DFT results

amorphous Si93Zr7 oxynitride with 20% N
functional: r2SCAN+rVV10
remark: a learned potential made the glass; the cells have voids
phonon contribution to the entropy at room temperature: 1.60 k_B per atom
energy of zero-point motion: 104 meV atom⁻¹

AlGaAu₂Y (space group P4/nmm)
functional: DFT (r2SCAN)
distance to the convex hull: 0.0 meV atom⁻¹
cohesive energy: 4.22 eV per atom
Fermi-level density of states: 0.42 per eV per atom
γ_band: 4.90 mJ/(mol K²)
mass density: 9.86 g cm⁻³
E_form (SOC): -0.768 eV per atom

ZnAgCuHf (space group F4̄3m)
functional: DFT (r2SCAN)
distance to the convex hull: 123 meV atom⁻¹
cohesive energy: 3.72 eV per atom
Fermi-level density of states: 0.34 per eV per atom
γ_band: 3.16 mJ/(mol K²)
mass density: 10.86 g cm⁻³
E_form (SOC): -0.069 eV per atom

AlZn₃Ni₂La₂ (space group Cm)
functional: DFT (r2SCAN)
distance to the convex hull: 17 meV atom⁻¹
cohesive energy: 3.59 eV per atom
Fermi-level density of states: 0.36 per eV per atom
γ_band: 6.88 mJ/(mol K²)
mass density: 6.90 g cm⁻³

Ta₄BC (space group P2/m)
functional: DFT (r2SCAN)
distance to the convex hull: 85 meV atom⁻¹
cohesive energy: 8.18 eV per atom
Fermi-level density of states: 0.51 per eV per atom
γ_band: 7.20 mJ/(mol K²)
mass density: 14.59 g cm⁻³
E_form (SOC): -0.585 eV per atom

K2ThCl6 (space group P-62m)
functional: r2SCAN+rVV10, harmonic, at constant volume
isochoric heat capacity at 298 K from r2SCAN harmonic lattice dynamics: 214.2 J/(mol K)

α″-Cd3As2 (space group P42/nmc)
functional: r2SCAN+rVV10
distance to the convex hull: 0.0 meV atom⁻¹
cohesive energy: 2.17 eV per atom
Fermi-level density of states: 0.003 per eV per atom
γ_band: 0.040 mJ/(mol K²)
mass density: 6.33 g cm⁻³
measured: density = 6.25 g/cm³ (D5_9)

Mo₂ZrO₈ (space group C2/m)
functional: r2SCAN+rVV10
heat capacity at constant volume (50 K): 40 J/(mol K)
heat capacity at constant volume (100 K): 98 J/(mol K)
heat capacity at constant volume (200 K): 167 J/(mol K)
heat capacity at constant volume (298 K): 204 J/(mol K)
heat capacity at constant volume (600 K): 249 J/(mol K)
heat capacity at constant volume (1000 K): 264 J/(mol K)
measured: Mo2ZrO8 (cubic, Pa-3): heat capacity = 210.06 J/(mol K) (298.15 K)